GeSnSSe in Pmm2 by r2SCAN+rVV10 => cell volume V 186.0 Å³, number of formula units Z 2
tetragonal Ru2SrAs2 in I4/mmm by DFT-PBEsol => cell volume V (10 atoms) 190.4 Å³
hexagonal Y7Ca3Si6 in P-62m by DFT-r2SCAN => cell volume V 409.6 Å³, number of formula units Z 1, volume per atom 25.60 Å³
β-HgS in F-43m by PET-OMat-S (machine-learned potential) => cell volume V 215.8 Å³, number of atoms in the cell 8
tetragonal LuY4P5 in I4/m by MACE-MPA-0 (machine-learned potential) => cell volume V 448.5 Å³, number of atoms in the cell 20
tetragonal Ga2Hf6B in P4/mmm by DFT-PBEsol => cell volume V (9 atoms) 169.6 Å³
Co6H in P-31m by DFT-r2SCAN => cell volume V (7 atoms) 65.87 Å³
orthorhombic VZrN2 in Pmmn by DFT-PBE => cell volume V 82.67 Å³, number of formula units Z 2